Q: What does r²SCAN+rVV10 give for ordered PrTe0.5S0.5 [R3m]?
A: The volume of the conventional unit cell (hexagonal axes) is 339.0 Å³ and the number of atoms in the cell is 12.

Task: estimate the SCAN result for Cs2AgF4 (cesium silver fluoride) [Cmce].
Answer: volume of the conventional unit cell (28 atoms) 588.6 Å³ and volume per atom 21.02 Å³

Task: estimate the GGA-PBEsol result for Cd3Hg4STe6 [R3m].
Answer: volume of the conventional unit cell (hexagonal axes) 1388 Å³ and number of formula units Z 3

Task: estimate the PET-OMat-S (machine-learned potential) result for Ta4Ti2NbVB8 [C2/m].
Answer: volume of the conventional unit cell (Z = 2) 375.8 Å³